formula & space group & theory & harmonic average of the effective mass of holes over crystal directions [m_e] \\
\hline
ZnSiN2 & P3m1 & mBJ & 0.864 \\